We ran r2SCAN+rVV10 on BaLa11Sb4Te8 (P4/mmm) and found that its conventional cell volume (24 atoms) is 833.0 Å³ and its volume per atom is 34.71 Å³.
When MgCuPb2O4 (P4/mmm, no. 123) is calculated with r²SCAN, the conventional cell volume is 128.4 Å³, the number of atoms in the cell is 8 and the volume per atom is 16.05 Å³.
We ran SevenNet-0 (machine-learned potential) on CrIrO4 (Cmmm, no. 65) and found that its conventional cell volume is 129.4 Å³ and its number of formula units Z is 2.
We ran revPBE+D3 on B2 ZnTm and found that its conventional cell volume (Z = 1) is 41.42 Å³.
When La2AsTe (Pmmn, no. 59) is calculated with PET-OMAD-S (machine-learned potential), the conventional cell volume is 246.7 Å³, the number of atoms in the cell is 8 and the volume per atom is 30.83 Å³.
We ran HSE06+D3 on HgCu2GeTe2Se2 (C2, no. 5) and found that its conventional cell volume (Z = 2) is 395.8 Å³ and its volume per atom is 24.74 Å³.
We ran r²SCAN on Y2FeAuC (P4/mmm) and found that its conventional cell volume is 92.75 Å³ and its number of formula units Z is 1.
When AlGa2N2As (Cm, no. 8) is calculated with r²SCAN, the conventional cell volume is 169.6 Å³ and the number of formula units Z is 2.